Computed values

According to r²SCAN, SrP (P-62m, #189) has a magnetic moment of 0.00 μB per formula unit.
According to PW91+U, infinite-layer CoCaO2 (P4/mmm, #123) (remark: another spin order may be lower) has a total spin moment per formula unit of 2.79 μB.
According to PBEsol, L12 PdNi3 has a total spin moment per formula unit of 2.37 μB.
According to PBE+U, TlEuMg (Pnma, #62) (remark: another spin order may be lower) has a net magnetic moment of 7.28 μB/formula unit.
According to r2SCAN+rVV10, VMnBiO5 (P-1, #2) has a magnetic moment of 0.00 μB per formula unit.
According to r²SCAN, MnCaF6 (R-3, #148) has a total spin moment of 3.00 μB per formula unit.
According to r2SCAN+U, CrAu2F7 (C2/m, #12) has a total magnetic moment per formula unit of 0.00 μB.
At the r²SCAN level, Pt2Ni3Fe (Fmmm, #69) shows a total magnetic moment per formula unit of 6.19 μB.
According to PBEsol, Mo2Si3 (I4/mmm) has a net magnetic moment of 0.00 μB/formula unit.
At the r²SCAN level, AlAg2Sc6 (Immm, #71) shows a net magnetic moment of 0.6 μB per formula unit.
According to PBEsol+D3(BJ)+U, Zn2EuSiGe (Cmcm, #63) (remark: another spin order may be lower) has a total magnetic moment of 7.04 μB per formula unit.
According to r2SCAN+rVV10, Cs4Te2Se3S (Pm, #6) has a magnetic moment of 0.00 μB per formula unit.
At the HISS level, MoV3S5Se3 (P3m1, #156) (remark: another spin order may be lower) shows a net magnetic moment per f.u. of 3.00 Bohr magnetons.
At the r2SCAN+rVV10 level, Be3ThLa2Si3 (P63/mcm, #193) shows a magnetic moment of 0.00 μB per formula unit.
According to r2SCAN+rVV10, Ni6Fe5Si (C2/m, #12) has a total moment μ_tot of 17.90 μB per formula unit.
At the RPBE level, Mn2SiTeO7 (Cm) (remark: another spin order may be lower) shows a total magnetic moment of 8.00 μB/formula unit.
At the r2SCAN+rVV10 level, Sn3O5 (Pmn21, #31) shows a total spin moment per formula unit of 0.00 μB.
According to r²SCAN, Pb2K2Ge2O7 (P-3, #147) has a magnetic moment per formula unit of 0.00 μB.
According to HSE06+D3, Cr2Sr3O8 (R-3m, #166) has a total moment μ_tot of 2.00 μB per formula unit.
At the rev-vdW-DF2 level, Fe3Y (R-3m, #166) shows a magnetic moment of 5.13 μB per formula unit.
At the HSE06 level, Nb2FeSe6 (C2/m, #12) (remark: other calculations of this phase find no net moment) shows a total magnetic moment of 2.58 μB/formula unit.
According to LDA, Pt2Fe (P63/mmc, #194) has a magnetic moment per formula unit of 3.86 μB.
According to r²SCAN, InSbSe (C2/m) has a total magnetic moment per formula unit of 0.00 μB.
According to LDA, FeIr4Ge3 (P4/mmm) (remark: another spin order may be lower) has a net magnetic moment of 3.19 μB per formula unit.